DFT results

ScZr2Cu (space group I4/mmm, no. 139) by r²SCAN => net magnetization 0.034 T, spin polarisation at the Fermi level 3 %
Fe5IrSi2 (space group P-4m2, no. 115) by r2SCAN+DMFT at 600 K with a fixed double counting => resistivity change with the assumed scattering rate scaled by 0.1 4 %, thermoelectric power factor S²σ of the paramagnetic phase at 600 K from DMFT 2.7 μW/(cm K²), paramagnetic DMFT electronic thermal conductivity at 600 K 8.5 W/(m K)
BaCa6O(AsO4)4 (space group R-3m, no. 166) by r²SCAN => ΔHf -2.56 eV atom⁻¹
Ni2VSi (space group P63/mmc, no. 194), double counting: fixed, bands: r2scan, kelvin: 600 by r2SCAN+DMFT at 600 K with a fixed double counting, paramagnetic => DMFT gap in the paramagnetic phase 0.0 eV, m*/m_band (DMFT) 1.34, Sommerfeld coefficient γ per formula unit from DMFT 10.7 mJ/(mol K²), largest persistent on-site moment along one axis in the paramagnetic DMFT solution 0.35 μB, largest instantaneous local magnetic moment along one axis from DMFT 1.93 μB
Fm-3m Th(100) grown on Pnnm In4Se3(100) by r2SCAN+rVV10 (remark: this method failed a lab check: work of separation) => work of separation 2.27 J/m2
TlSrMoF6 (space group P-31c, no. 163) by r2SCAN+U => nearest-neighbour Mo–F distance 2.07 Å, nearest-neighbour Sr–F distance 2.43 Å, nearest-neighbour Tl–F distance 2.77 Å
LaInIrO6 (space group P-31c, no. 163) by r²SCAN (remark: without LO-TO splitting) => top zone-centre optical mode 719 cm⁻¹
Nb3Co2Cu (space group P-3m1) by r²SCAN => ρ_calc 8.966 g cm⁻³, mean NN distance 2.551 Å, unit cell dimension a 4.292 Å, cell parameter along the c axis 5.342 Å, d_avg (Nb site to first-shell neighbours) 2.836 Å
amorphous SnAlInOx (Sn:Al:In = 56:39:5) by r2SCAN+rVV10 (remark: a learned potential made the glass; this method failed its lab check; its conductivities tend to be low) => thermal conductivity (Allen-Feldman, 300 K) 0.869 W/(m K), Dth at 300 K 0.348 mm²/s
CoTcO4Br (space group P-1, no. 2) by r2SCAN+U+rVV10 => Br 4p orbital occupancy per atom 5.5, occupied Br 4p band centre relative to the VBM -1.66 eV
IrCu3 (0001) (space group R-3m, no. 166), slab: large by r²SCAN => energy of fluorine adsorption with the regularized-restored SCAN (r²SCAN) functional -0.514 eV
RaSr2F6 (space group I4/mmm) by r²SCAN => nearest-neighbour Sr–F distance 2.54 Å, nearest-neighbour Ra–F distance 2.71 Å
C15H13Cl3LuN3O (space group P-1, no. 2) by r2SCAN+rVV10 => N 2p orbital occupancy per atom 3.6, occupied N 2p band centre relative to the VBM -4.11 eV, H 1s orbital occupancy per atom 0.6, occupied H 1s band centre relative to the VBM -5.81 eV, Lu 5d orbital occupancy per atom 1.3, occupied Lu 5d band centre relative to the VBM -2.12 eV
Ca2CuAu3Al4 (space group P-4m2, no. 115) by r²SCAN => CIELAB lightness 84, CIELAB a* 3, CIELAB yellow-blue coordinate b* 1, C*ab 3
KTaO3 (010) (space group C2/c, no. 15), 10.6 Å film by HISS => surface ionization potential 7.64 eV
CaZn2GaAl (space group F222, no. 22) by r2SCAN+D3(BJ) => volume per atom 18.4 Å^3/atom